DFT results

Q: What does GW (G₀W₀@r²SCAN) give for AlGeO3 [P-31m] (start: r²SCAN)?
A: The calculated E_gap is 6.29 eV.

Q: What does r²SCAN with HSE06 band edges give for a zirconium-on-scandium substitution (ZrSc) in YScO2Se [P21/m, no. 11] (remark: further charges may be stable)?
A: The emission linewidth at 300 K for hole capture by the 0 charge state is 0.43 eV.

Task: estimate the r²SCAN+rVV10 result for BiSb3Te6 [P21/m].
Answer: Bi 6s electron count per atom (filled states) 2.0, normalized first moment of the occupied Bi 6s projected density of states about the VBM -11.26 eV, Bi 6p electron count per atom (filled states) 2.6, Sb 5s electron count per atom (filled states) 1.9, normalized first moment of the occupied Sb 5s projected density of states about the VBM -9.01 eV and Sb 5p electron count per atom (filled states) 2.7

Q: What does r²SCAN give for C-type La2O3?
A: The formation energy is -3.68 eV atom⁻¹.
Measurements on La2O3 (P-3m1) find a formation enthalpy of -3.7249 eV/atom.

Task: estimate the HSE result for La3WO6(BO3) [P63].
Answer: formation energy -3.16 eV atom⁻¹

Task: estimate the r²SCAN+rVV10 result for C5H5BClNO2 [P21/c, no. 14].
Answer: energy separation between the two highest valence bands 0.00 eV

Task: estimate the r²SCAN+rVV10 result for BaAgScTe3 [Cmcm, no. 63].
Answer: bulk elastic modulus 43 GPa

Q: What does r²SCAN + SOC give for Hf2NbFe8Al [R3m, no. 160]?
A: The MAE per unit volume is 0.90 MJ/m³, the magnetic anisotropy energy (MAE) is 0.12 meV per magnetic atom, the magnetic hardness parameter κ is 1.00, the theoretical (BH)_max is 226 kJ/m³ and the spin magnetization μ₀M is 1.07 T.

Task: estimate the HSE result for Hf2FePdSb2 [I-42d, no. 122].
Answer: calculated E_gap 1.20 eV

Task: estimate the HSE result for the (1 0 0) surface plane of C2H3CuN4S [P21/c, no. 14] (H (out of CH) termination above C (out of CH) and 2 H, from the bulk band edges).
Answer: surface electron affinity χ 0.70 eV

Q: What does r²SCAN give for SrCuAs2O7 [P21/c]?
A: The formation energy is -1.73 eV atom⁻¹.

Task: estimate the r²SCAN result for Sr2Si5N8 [Pmn21, no. 31].
Answer: Pugh's ratio B/G 1.73, speed of longitudinal sound waves 8.75 km/s, transverse sound velocity 5.00 km/s, average elastic wave velocity vm 5.55 km/s, TD 719 K and lower limit of lattice thermal conductivity 2.0 W m-1 K-1

Q: What does r²SCAN+rVV10 give for LiMnSb [P4/nmm, no. 129]?
A: The calculated E_gap is 0.57 eV.

Task: estimate the r²SCAN result for Sc8PdAg2 [C2/m, no. 12].
Answer: Sc 3d partial density of states at the Fermi level per eV per Sc atom 0.60, Pd 4d partial density of states at the Fermi level per eV per Pd atom 0.23 and Ag 4d partial density of states at the Fermi level per eV per Ag atom 0.045

Q: What does r²SCAN give for LaScIn [P4/nmm, no. 129]?
A: The resistivity–mean free path product along the worst axis is 54.9 ×10⁻¹⁶ Ω m² and the spin polarization of the current is 54 %.

Q: What does r²SCAN give for AgCuCdSiSe4 [I-4, no. 82]?
A: The static dielectric constant ε0 is 11.1.